First-principles data

- SnB4O7 (P2/c): r²SCAN bulk modulus 47 GPa
- ZrBaN2 (P4/nmm): r²SCAN bulk modulus 108 GPa